Calculated properties

cesium lithium actinium chloride (Cs2LiAcCl6) (Fm-3m, cubic); r2SCAN+rVV10; mean electron effective mass 0.89 m_e
rubidium beryllium phosphide (RbBeP) (C2/m, monoclinic); r2SCAN+rVV10; mean electron effective mass 0.84 m_e
barium titanium nitride (Ba7TiN6) (Pbcn, orthorhombic); DFT (r2SCAN); mean electron effective mass 1.10 m_e
NaLiCdTe2 (P3m1); r2SCAN+rVV10; mean electron effective mass 0.15 m_e
calcium cadmium selenide (CaCdSe2) (R-3m, rhombohedral); WC; mean electron effective mass 0.13 m_e
BaGe3Te4 (Pm, monoclinic), +1.5% (100) biaxial strain, out-of-plane dimension fixed; GLLB-SC; mean electron effective mass 0.34 m_e
cadmium mercury zinc selenide (CdHgZn2Se4) (R3m, rhombohedral); hybrid DFT (HSE06); mean electron effective mass 0.09 m_e
zinc tantalum oxide (ZnTaO3) (P-1, triclinic); DFT (r2SCAN); mean electron effective mass 0.53 m_e
F2Fr3I (Immm, orthorhombic); r2SCAN+rVV10; mean electron effective mass 0.34 m_e
copper magnesium oxide (CuMg3O4) (Cmmm, orthorhombic); DFT (r2SCAN); mean electron effective mass 1.90 m_e
sodium tin oxide (Na2SnO3) (C2/m, monoclinic); DFT (r2SCAN); mean electron effective mass 0.36 m_e
potassium thallium cadmium fluoride (K2TlCdF5) (Immm, orthorhombic); DFT (r2SCAN); mean electron effective mass 1.00 m_e